According to DFT (r2SCAN), Cs₂PbF₈ (C2/m) has an average Cs Bader charge of 0.95 e, an average Pb Bader charge of 2.48 e and an average F Bader charge of -0.55 e. At the DFT (r2SCAN) level, LaPtSn2 (Cmcm) shows an average La Bader charge of 1.52 e, an average Pt Bader charge of -1.47 e and an average Sn Bader charge of -0.03 e.